Computed values

According to r2SCAN, the Ta 4f core level of L12 TaIr3 (space group Pm-3m) (reference: tantalum, in space group 229) has an electron binding energy with the Fermi level taken as zero of 23.49 eV, a ΔBE of 1.89 eV, an initial-state term of the binding energy shift ΔE_B of 1.62 eV and a screening correction to the initial-state core-level shift of 0.28 eV. According to PBEsol on HSE06 bands with spin–orbit coupling, chalcopyrite MgSiP₂ has a direction-averaged μ_e at 300 K of 496.9 cm2/V·s, an electron mobility (⊥ c, 300 K) of 530.4 cm2/V·s, a μ_n (∥ c, T = 300 K) of 429.7 cm2/V·s, a μ_n (∥ stress, 300 K) of 429.7 cm2/V·s, an average electron mobility perpendicular to the stress at 300 K of 530.4 cm2/V·s and a Tr(μ_h)/3 at T = 300 K of 261.2 cm2/V·s. According to r2SCAN, V4InAlN2 (space group P-6m2) has a 3d-projected local density of states at the Fermi level per eV per vanadium atom of 0.94, a 5s-projected local density of states at the Fermi level per eV per indium atom of 0.015, a 5p-projected local density of states at the Fermi level per eV per indium atom of 0.071, a 3p-projected local density of states at the Fermi level per eV per aluminum atom of 0.098 and a 2p-projected local density of states at the Fermi level per eV per nitrogen atom of 0.073. At the r2SCAN with spin–orbit coupling level, CaAg2GaF8 (space group P2/m) shows an Ag orbital moment for magnetization along the b axis of 0.040 Bohr magnetons and a m_orb(Ag) for M ∥ [0.56 0 1] of 0.047 Bohr magnetons. At the RPA@r2SCAN level, Ag1 Au1 In1 Y1 (space group #119) shows an excess enthalpy over a mechanical mixture of Fm3̄m YAg₂In and Fm3̄m YAu₂In of -13.06 meV atom⁻¹. According to r2SCAN+rVV10, Ba2 Ho1 In1 Se5 (space group #36) has a bulk modulus K of 41 GPa. At the r2SCAN level, Hf1 Sc1 Si1 (space group #69) shows a theoretical VBM–CBM gap of 0.00 eV. At the r2SCAN+rVV10 level, Ba2 S3 Sc1 (space group #12) shows a mean atomic volume of 26.2 Å³ per atom.